First-principles data

| compound | symmetry | theory | remark | result |
|---|---|---|---|---|
| CMgN₂ | I4̄2d, tetragonal | r²SCAN+rVV10 | - | conventional cell volume 430.7 Å³; number of formula units Z 8; volume per atom 13.46 Å³ |
| MnP | Pnma, orthorhombic | LDA | doubtful: a missing or small moment may come from starting with too little spin, or none | unit cell volume (8 atoms) 86.71 Å³ |
| FeRhTi₄ | P4/mmm, tetragonal | PET-OMat-S (machine-learned potential) | - | unit cell volume 88.77 Å³; number of atoms in the cell 6 |
| NiTe₄V₂ | C2/m, monoclinic | r2SCAN | - | cell volume V (14 atoms) 297.7 Å³; volume per atom 21.27 Å³ |
| Al₇BN₈ | P3m1, trigonal | PET-OMat-S (machine-learned potential) | - | volume of the unit cell 161.5 Å³; number of atoms in the cell 16 |
| FeGaIrPt | F4̄3m, cubic | HSE06 | - | unit cell volume (16 atoms) 225.8 Å³; volume per atom 14.11 Å³ |
| Al₂Cu₂Nb₂NiRh | P4̄m2, tetragonal | LDA | - | unit-cell volume 108.2 Å³; number of formula units Z 1 |
| B₂K₃O₆Pu | C2/m, monoclinic | r²SCAN+U | - | unit cell volume 368.2 Å³; number of formula units Z 2 |
| LuO₆Sc₂Y | P3̄m1, trigonal | r2SCAN | - | unit-cell volume (10 atoms) 133.9 Å³; volume per atom 13.39 Å³ |
| Ag₅Cu₂Pd₅ | C2/m, monoclinic | r2SCAN | - | unit-cell volume 367.9 Å³; number of formula units Z 2 |
| Hf₅O₆Zr | P6̄, hexagonal | HSE06 | - | unit cell volume (12 atoms) 149.7 Å³ |
| Al₃In₂P₄Sb | Cm, monoclinic | r2SCAN | - | cell volume 480.3 Å³; number of formula units Z 2 |
| alpha-cristobalite O₂Si | - | r2SCAN | - | cell volume (12 atoms) 171.8 Å³ |
| BaO₂Sr | P6̄m2, hexagonal | rigid-ion Morse (force field) | - | cell volume V (4 atoms) 75.70 Å³ |
| IrNiSn₄ | P4/mmm, tetragonal | OFR2 | - | volume of the unit cell 122.9 Å³; number of atoms in the cell 6 |
| Mn₂Pd₅Pt | P4/mmm, tetragonal | PET-OMat-S (machine-learned potential) | - | unit-cell volume 120.4 Å³; number of formula units Z 1; volume per atom 15.06 Å³ |
| AsBeCs₄P | R3m, rhombohedral | r2SCAN | - | conventional cell volume (hexagonal axes) 885.4 Å³; number of atoms in the cell 21; volume per atom 42.16 Å³ |
| Ca₂InPd₅Zn₂ | P4/mbm, tetragonal | r2SCAN | - | volume of the unit cell 355.0 Å³; number of atoms in the cell 20; volume per atom 17.75 Å³ |
| ClI₅P₃Rh₃ | P31m, trigonal | PET-MAD-S 1.6+D3(BJ) (machine-learned potential) | - | unit cell volume 298.7 Å³; number of atoms in the cell 12 |
| MnPbSr₂Te₄ | P2/m, monoclinic | PET-OMat-S (machine-learned potential) | - | unit cell volume 273.0 Å³; number of atoms in the cell 8 |
| CoInMg₃ | P4/mmm, tetragonal | rVV10 | - | unit-cell volume (5 atoms) 115.5 Å³ |
| As₂Ba₂CuNi | P6̄m2, hexagonal | LDA | - | cell volume 136.8 Å³; number of atoms in the cell 6; volume per atom 22.79 Å³ |
| Ge₂MgSe₅ | Pnma, orthorhombic | r²SCAN+rVV10 | - | unit cell volume 837.1 Å³; number of atoms in the cell 32 |
| C₇H₈N₂O₂ | P1̄, triclinic | r²SCAN+D3(BJ) | - | cell volume V 350.9 Å³; number of atoms in the cell 38 |